DFT results

rock-salt InTe by rVV10 => volume of the unit cell (Z = 4) 252.8 Å³
FeAlP2O8 (P1, triclinic) by r2SCAN+U => cell volume V (Z = 1) 166.8 Å³, volume per atom 13.90 Å³
NbKSe3 (Cmc2_1, orthorhombic) by DFT (r2SCAN) => cell volume V (Z = 4) 567.0 Å³
AlNiCr (Amm2, orthorhombic) by DFT (PBE) => volume of the unit cell 316.1 Å³, number of formula units Z 8
PtCo2Ge (Fm-3m, cubic) by DFT (PBEsol) => cell volume (Z = 4) 200.6 Å³
MgCuO2 (P3m1) by SevenNet-0 (machine-learned potential) => unit-cell volume 95.26 Å³, number of formula units Z 2
GaCdZnLiSe4 (I-4, tetragonal) by DFT (r2SCAN) => unit cell volume (Z = 2) 391.3 Å³
InY2C (P6_3/mmc, hexagonal) by MS0 => conventional cell volume (Z = 2) 183.4 Å³, volume per atom 22.92 Å³
Nb5Cu (Cmmm) by hybrid DFT (HSE06) => unit cell volume 202.9 Å³, number of formula units Z 2
ZrTi2HfO (P4/mmm, tetragonal) by DFT (r2SCAN) => volume of the unit cell (5 atoms) 81.34 Å³
AgZr3 (Pm-3n, cubic) by DFT (r2SCAN) => unit cell volume 170.9 Å³, number of atoms in the cell 8
GaScP2 (P3m1, trigonal) by DFT (PBEsol) => cell volume V (8 atoms) 181.4 Å³
NbS2Br2 (C2/m, monoclinic) by PET-OMAD-S+D3(BJ) (machine-learned potential) => conventional cell volume (Z = 4) 439.3 Å³
Zn2InN (P3m1) by DFT (r2SCAN) => cell volume 70.04 Å³, number of formula units Z 1
Ca2AuAg (Fm-3m) by DFT (PBEsol) => unit cell volume 372.6 Å³, number of atoms in the cell 16, volume per atom 23.29 Å³
ZnAg2Mg (P4/mmm, tetragonal) by TM => unit cell volume 64.95 Å³, number of formula units Z 1